Computed values

[r2SCAN meta-GGA] YAg(CO3)2 in C2/c: dE_g/dP = -0.7 meV/GPa, theoretical hydrostatic deformation potential of the gap (dE_g/dlnV) = 0.04 eV, theoretical direct-gap volume deformation potential a_V = -0.08 eV, bulk modulus under hydrostatic loading = 55.9 GPa
[r2SCAN meta-GGA] hafnium osmium phosphide (HfOsP) in P-62m: DOS(E_F) = 0.62 per eV per atom
[r2SCAN meta-GGA] lithium niobium vanadium sulfide (Li2NbVS4) in P-6m2: volume = 15 Å³/atom
[r2SCAN meta-GGA] CrFe4Pt in F-43m: interband part of Im ε(ω) at a photon energy of 3 eV = 19, interband part of Im ε(ω) at a photon energy of 5 eV = 7.7
[HSE06 hybrid DFT] Ba2SbO2SBr in P2_1/m: theoretical direct band gap = 3.90 eV, theoretical band gap including spin-orbit coupling = 3.58 eV, theoretical smallest direct gap including spin–orbit coupling (SOC) = 3.89 eV
[SevenNet-0 (machine-learned potential)] YRhSe in F-43m (remark: without LO-TO splitting): ω_max(Γ) = 163 cm-1
[r2SCAN+rVV10] amorphous 83TiO2·17Bi2O3 (remark: a learned potential made the glass): electronic dielectric constant = 5.55, static relative permittivity = 35.1
[r2SCAN with HSE06 band edges] B6As in R-3m, Si-for-As substitution: unpaired-electron count n_unp at a net charge of 0 = 1, unpaired-electron count n_unp at a net charge of -1 = 0.00
[PBEsol+DMFT] yttrium titanium oxide (Y3TiO6) in R3: max. long-lived d moment (PM state) = 0.942 μB, largest instantaneous d-electron local moment = 1.321 μB
[r2SCAN meta-GGA] Zr6WIr5 in Immm: interband part of Im ε(ω) at a photon energy of 3 eV = 18, interband part of Im ε(ω) at a photon energy of 5 eV = 13
[r2SCAN meta-GGA] La2Ru3Sn5 intermetallic in Ibam: 5d orbital population per La atom (occupied states) = 2.2, La 5d-band center vs. E_F (occupied states) = -2.43 eV, 4f orbital population per La atom (occupied states) = 0.2, La 4f-band center vs. E_F (occupied states) = -1.61 eV, 4d orbital population per Ru atom (occupied states) = 7.6, Ru 4d-band center vs. E_F (occupied states) = -1.95 eV
[r2SCAN meta-GGA] indium oxide (In2O3) in Pbca, (011) face, top layer a half layer of O, then In (out of In2O), InO (out of In2O), a half layer of O and In: surface formation energy = 1.4 J m-2
[r2SCAN meta-GGA] SmMgCo intermetallic in Cmcm (remark: 4f moments left out): maximum local moment m_max = 1.54 μB, saturation magnetization = 0.00 T, magnitude of the spin polarization at the Fermi level = 0.00 %, energy advantage of parallel spin alignment over the best alternative arrangement = -33 meV per magnetic atom
[r2SCAN meta-GGA] Y3Ni2In3 intermetallic in P-62m: 450 nm reflectance = 48 %, 550 nm reflectance = 53 %, 633 nm reflectance = 55 %, 650 nm reflectance = 57 %
[r2SCAN+rVV10] RbAmPS4 in P2_1/m: effective density of states for holes at room temperature = 2.8e+20 per cm³, energy separation to the next valence band of the same spin = 0.05 eV, absolute VBM↑–VBM↓ separation = 2.41 eV
[r2SCAN+rVV10] scandium telluride (Sc2Te3) in C2/m: mean force-constant self-term for Sc = 95 N/m, mean force-constant self-term for Te = 91 N/m